We ran r2SCAN meta-GGA on Hf3CuO in Cmcm and found that its rigidity modulus is 82.8 GPa, its Young's modulus (Y) is 214 GPa, its Poisson coefficient is 0.29, its density is 13 g/cm^3, its hydrostatic bulk modulus is 169 GPa and its universal elastic anisotropy (AU) is 0.25.